Simulation summary

ZrTiGe2O8 (I-4) (-1.2% biaxial strain in the (001) plane) was studied in r2SCAN meta-GGA, where its volume equals 9.9 Å³ per atom. the (0 0 1) Cs3InP2 surface (No. 2) (outermost layer Cs, subsurface Cs and Cs and, on the other side, outermost layer Cs, subsurface Cs and P) was studied in r2SCAN+rVV10, where its mean surface energy equals 0.28 J/m², its empty surface states below conduction bottom equals 0.23 eV and its mean tensile surface stress averaged over directions equals 0.4 N/m. A film, in (100) orientation, of Mn2Hg5 (thickness ~10 Å, Cd replacing the outermost Hg atoms) was studied in HSE06 hybrid DFT, where its density of states within about 0.2 eV of the Fermi level equals 0.304 states/eV per atom, its spin polarisation near the Fermi level equals 1.97 % and its largest spin moment on one atom equals 4.412 μB. Within r2SCAN meta-GGA, Na3Ca2AuO6 (No. 12) is found to have an energy above hull of 0.0 meV/atom, a cohesive energy of 4.13 eV/atom, a density of 4.77 g/cm³ and a formation energy with spin-orbit coupling of -1.831 eV/atom.